HSE06 run on BaPdAl2O5 (Cmcm, #63) finished: magnetic moment = 0.00 μB per atom
r²SCAN+D3(BJ) run on Hf4SeS3Te4 (Cm, #8) finished: theoretical E_gap = 0.00 eV